HSE06 + SOC gives Ga0.6875Al0.3125Sb/InP0.0625As0.9375 on a (001) GaSb substrate a barrier height for electrons going from Ga0.6875Al0.3125Sb to InP0.0625As0.9375 of -1.162 eV, a barrier height for holes going from Ga0.6875Al0.3125Sb to InP0.0625As0.9375 of 0.482 eV, a calculated energy gap of Ga0.6875Al0.3125Sb of 0.984 eV and a calculated energy gap of InP0.0625As0.9375 of 0.303 eV. HSE06 + SOC gives Al0.375In0.625P/InP on a (110) InP substrate a barrier height for electrons going from Al0.375In0.625P to InP of -0.319 eV, a barrier height for holes going from Al0.375In0.625P to InP of -0.069 eV, a calculated energy gap of Al0.375In0.625P of 1.772 eV and a calculated energy gap of InP of 1.384 eV. HSE06 + SOC predicts that Si0.8125Ge0.15625Sn0.03125/Ge0.5Si0.5 on a (001) Si0.75Ge0.25 substrate has a barrier height for electrons going from Si0.8125Ge0.15625Sn0.03125 to Ge0.5Si0.5 of 0.141 eV, a barrier height for holes going from Si0.8125Ge0.15625Sn0.03125 to Ge0.5Si0.5 of -0.219 eV, a calculated energy gap of Si0.8125Ge0.15625Sn0.03125 of 0.980 eV and a calculated energy gap of Ge0.5Si0.5 of 0.902 eV. HSE06 + SOC predicts that Ge/Ge0.5625Si0.4375 on a (001) Si0.25Ge0.75 substrate has a barrier height for electrons going from Ge to Ge0.5625Si0.4375 of -0.228 eV, a barrier height for holes going from Ge to Ge0.5625Si0.4375 of 0.378 eV, a calculated energy gap of Ge of 0.704 eV and a calculated energy gap of Ge0.5625Si0.4375 of 0.855 eV. a dielectric-dependent hybrid + SOC predicts that PbSnO3/K0.5Na0.5SbO3 on KTaO3(001) (remark: this method failed a lab check: barrier for electrons) has a barrier height for electrons going from PbSnO3 to K0.5Na0.5SbO3 of -2.16 eV. HSE06 + SOC predicts that In0.6875Ga0.3125P0.9375Sb0.0625/CdS on a (110) CdS substrate (remark: this method failed a lab check: barrier for electrons) has a barrier height for electrons going from In0.6875Ga0.3125P0.9375Sb0.0625 to CdS of -0.245 eV. HSE06 + SOC predicts that Si/Sn0.0625Si0.9375 on a (001) Si0.75Ge0.25 substrate has a barrier height for electrons going from Si to Sn0.0625Si0.9375 of 0.139 eV, a barrier height for holes going from Si to Sn0.0625Si0.9375 of -0.133 eV, a calculated energy gap of Si of 0.961 eV and a calculated energy gap of Sn0.0625Si0.9375 of 0.967 eV. HSE06 + SOC predicts that In0.1875Al0.0625Ga0.75N/In0.25Al0.1875Ga0.5625N on a (10−10) In0.375Ga0.625N substrate has a barrier height for electrons going from In0.1875Al0.0625Ga0.75N to In0.25Al0.1875Ga0.5625N of 0.0352 eV, a calculated energy gap of In0.1875Al0.0625Ga0.75N of 2.27 eV and a calculated energy gap of In0.25Al0.1875Ga0.5625N of 2.36 eV.